Computed values

formula & space group & functional & E_f [eV/atom] \\
\hline
PdNiIn3 & P3m1 & r2SCAN+rVV10 & -0.4 \\
Pt3Ag & P-6m2 & r2SCAN & 0.0 \\
C5H3At2N & Fmm2 & HSE06+D3(BJ) & 0.1 \\
FePd3Al4 & Im-3m & r2SCAN & -0.7 \\